According to DFT (PBE), RbHg4As3 (space group P4/mmm) has a volume of the conventional unit cell (Z = 1) of 221.1 Å³ and a volume per atom of 27.64 Å³. According to r2SCAN+rVV10, NH4La(C2O4)(SO4)·H2O (space group P2_1/c) has a volume of the conventional unit cell of 814.4 Å³, a number of formula units Z of 4 and a volume per atom of 10.18 Å³. According to rSCAN, L12 UIr3 has a volume of the conventional unit cell of 65.43 Å³, a number of atoms in the cell of 4 and a volume per atom of 16.36 Å³. According to DFT (PBE), ilmenite MgTiO3 has a volume of the conventional unit cell (hexagonal axes) of 315.7 Å³ and a number of atoms in the cell of 30. At the SevenNet-0 (machine-learned potential) level, TaAl (space group P4/mmm) shows a volume of the conventional unit cell (2 atoms) of 33.36 Å³. According to r2SCAN meta-GGA, Li7Ni2N3 (space group P-3m1) has a volume of the conventional unit cell of 128.4 Å³ and a number of formula units Z of 1. According to r2SCAN meta-GGA, TlSc3N2 (space group P6_3/mmc) has a volume of the conventional unit cell (Z = 2) of 182.6 Å³. At the r2SCAN meta-GGA level, GeIrF6 (space group P3) shows a volume of the conventional unit cell of 309.0 Å³ and a number of atoms in the cell of 24. At the PET-OMAD-S (machine-learned potential) level, CuInSn (space group Fmm2) shows a volume of the conventional unit cell (48 atoms) of 1008 Å³ and a volume per atom of 21.01 Å³. According to BEEF-vdW, epsilon-Cu3Sn (space group Pmmn) has a volume of the conventional unit cell of 119.9 Å³ and a number of atoms in the cell of 8. According to r2SCAN+rVV10, MoSSe (space group P-3m1) has a volume of the conventional unit cell of 116.1 Å³ and a number of atoms in the cell of 6. At the DFT (PBE) level, tetragonal Nb5Ge3 shows a volume of the conventional unit cell of 542.9 Å³ and a number of atoms in the cell of 32.